Computed values

* Rb2TlInBr4 (P2/m, monoclinic): mTASK computed band gap 5.1 eV
* I-Cu2WS4, F substitutional on S (FS), in the growth regime where the defect forms most readily: r2SCAN+rVV10 with HSE06 band edges formation energy with Fermi level in mid gap 1.98 eV
* RbK2TlBr6 (R3, rhombohedral): r2SCAN+rVV10 formation energy -1.4 eV/atom
* KRuF6 (R-3m, rhombohedral): r²SCAN formation energy -2.4 eV/atom
* SmPdGa (Pnma), (201) surface: r²SCAN surface energy 1.2 J/m2
* CaIn2O4 (Fd-3m, cubic): r²SCAN magnetic moment 0.0 μB/atom
* Ca2MgHgAs4 (I-4m2, tetragonal): LDA computed band gap 0.0 eV
* beta-NaFeO2-type MgSiN2: r²SCAN computed Kane energy of the transition across the least direct gap 0.00 eV
* CaLaPt5Ge2 (P4/mmm, tetragonal): r²SCAN resistivity times mean free path along worst axis 33.5 ×10⁻¹⁶ Ω m²
* CaRh3 (C2/m, monoclinic): r²SCAN density 8.42 g/cm³, energy above competing phases 51 meV/atom, cohesive energy 4.89 eV/atom, states at Fermi level 1.07 per eV per atom
* Na2CuFeO4 (P2/m, monoclinic): r2SCAN+U (remark: the magnetic order is undecided) largest atomic moment 3.82 μB, magnetisation 0.00 T, size of the spin polarisation at Fermi level 0.00 %, lead of parallel spins over the best other order -1 meV per magnetic atom
* HfZn5 (Cmmm): r²SCAN magnetic moment 0.0 μB/atom
* LaCu (Cmcm): r²SCAN interband ε2 (0.5 eV) 74, interband ε2 (0.75 eV) 61, interband ε2 (1 eV) 51, interband ε2 (1.25 eV) 37, interband ε2 (1.5 eV) 24, interband ε2 (2 eV) 14
* LiTl2USe4 (P2/m, monoclinic): r2SCAN+rVV10 hole mass (at 10° from the normal to the ab plane) 0.47 m_e, hole mass (along b) 2.4 m_e, hole mass (at 10° from a) 4.4 m_e
* PtAu15 (P-6m2, hexagonal): r²SCAN mean Bader charge (Pt) -0.13 e, mean Bader charge (Au) 0.01 e
* CaAu5Al (I-4m2, tetragonal): r²SCAN quadrupole coupling size (Al) 4.40 MHz, highest NQR line (Al) 1.32 MHz